## ZrTi3O8 in C2/m, +1% biaxial strain in the (001) plane
GFN1-xTB (tight binding) results
strain energy per atom: 1.438 meV per atom
half-trace of the in-plane stress tensor (compression negative): 2.398 GPa

## Sc2O2Te in I4/mmm, +2% uniaxial strain along [001]
PBEsol results
strain energy per atom: 2.489 meV per atom
uniaxial stress σ (positive in tension): 2.702 GPa

## antifluorite Na2S in Fm-3m, -2% biaxial strain in the (001) plane
rVV10 results
strain energy per atom: 4.242 meV per atom
half-trace of the in-plane stress tensor (compression negative): -1.296 GPa

## Al2NP in R3m, -2.4% biaxial strain in the (0001) plane, other dimensions held
LDA results
strain energy per atom: 15.04 meV per atom
half-trace of the in-plane stress tensor (compression negative): -6.933 GPa

## KLiTe in P4/nmm, tetragonal, +1% uniaxial strain along [001]
vdW-DF-cx results
strain energy per atom: 0.218 meV per atom
uniaxial stress σ (positive in tension): 0.217 GPa

## periclase (magnesium oxide), -2.4% biaxial strain in the (001) plane
PBEsol results
strain energy per atom: 12.15 meV per atom
half-trace of the in-plane stress tensor (compression negative): -9.120 GPa

## cubic zinc selenide, +1% biaxial strain in the (001) plane
Stillinger-Weber (force field) results
strain energy per atom: 1.319 meV per atom
half-trace of the in-plane stress tensor (compression negative): 0.937 GPa

## KF in Fm-3m, +3% biaxial strain in the (001) plane
PBEsol results
strain energy per atom: 6.202 meV per atom
half-trace of the in-plane stress tensor (compression negative): 1.922 GPa

## Cu2O in Pn-3m, +1.5% biaxial strain in the (001) plane, other dimensions held
PBEsol results
strain energy per atom: 4.172 meV per atom
half-trace of the in-plane stress tensor (compression negative): 3.714 GPa

## Hf2CN in R-3m, -1% biaxial strain in the (0001) plane
PBEsol results
remark: doubtful
strain energy per atom: 4.253 meV per atom

## La4Zr3O12 in R-3, rhombohedral, -0.8% biaxial strain in the (10-10) plane
PET-MAD-S 1.6 (machine-learned potential) results
strain energy per atom: 1.274 meV per atom
half-trace of the in-plane stress tensor (compression negative): -1.898 GPa

## aluminum tantalate (AlTaO4) in Cmc2_1, orthorhombic, +4.5% shear strain between [001] and [010]
PBEsol results
strain energy per atom: 7.389 meV per atom
shear stress: 4.411 GPa

## In2GaAlO6 in P-6m2, hexagonal, +1.5% shear strain between [0001] and [11-20]
PW91 results
strain energy per atom: 0.789 meV per atom
shear stress: 1.421 GPa

## NaH in Fm-3m, -1.2% uniaxial strain along [001]
PBEsol results
strain energy per atom: 0.304 meV per atom
uniaxial stress σ (positive in tension): -0.539 GPa

## HgZnSSe in R3m, rhombohedral, -3.6% uniaxial strain along [0001]
r2SCAN results
strain energy per atom: 8.677 meV per atom
uniaxial stress σ (positive in tension): -2.982 GPa

## AlB2-type niobium diboride in P6/mmm, hexagonal, +2% biaxial strain in the (11-20) plane
CHGNet 0.3.0 (machine-learned potential) results
strain energy per atom: 4.573 meV per atom
half-trace of the in-plane stress tensor (compression negative): 2.798 GPa